First-principles data

r²SCAN run on monoclinic FeSi2 (C2/m) finished: incompressibility = 176 GPa [measured: FeSi2 (Cmce): bulk modulus = 243.5 GPa]
r²SCAN run on orthorhombic Mg5MnAu6 (Immm) finished: incompressibility = 96 GPa
r²SCAN run on hexagonal HfTiInC (P63mc) finished: incompressibility = 136 GPa
r2SCAN+rVV10 run on SiS2 (P21/c) finished: incompressibility = 19 GPa
r²SCAN run on double perovskite Ba2MgUO6 finished: incompressibility = 116 GPa
r2SCAN+rVV10 run on monoclinic Sr6RhAu (C2/m) finished: incompressibility = 17 GPa
r²SCAN run on hexagonal BaAg2In (P63/mmc) finished: incompressibility = 40 GPa
r2SCAN+rVV10 run on orthorhombic Cs2Te2S (Pnma) finished: incompressibility = 15 GPa